Calculated properties

formula; symmetry; functional; remark; result
CoGaHf2; P2_1/m; DFT-r2SCAN; The state that began with all its spins parallel has lost its moments, and lies 20 meV per spin above this order in r2SCAN, which is far less than parallel spins do in the model. So its spins don't follow the model, and none of these values can be relied on; "mean-field ordering temperature 162 K; bandwidth of spin-wave excitations 120 meV; max. magnon speed 56 km/s"
Hf3MnRu2; P4/mmm; DFT-r2SCAN; -; "mean-field ordering temperature 1410 K; Curie–Weiss temperature 1310 K; bandwidth of spin-wave excitations 753 meV"
CaF5V; P2_1/c; r2SCAN+U; -; "mean-field ordering temperature 8.5 K; Curie–Weiss temperature -7.8 K"
CuFeHfZr; F-43m; DFT-r2SCAN; -; "mean-field ordering temperature 569 K; Curie–Weiss temperature 569 K; bandwidth of spin-wave excitations 264 meV"
H2I3Ti; P6_3/mmc; r2SCAN+U+rVV10; -; "mean-field ordering temperature 441 K; Curie–Weiss temperature -477 K; bandwidth of spin-wave excitations 219 meV; max. magnon speed 110 km/s"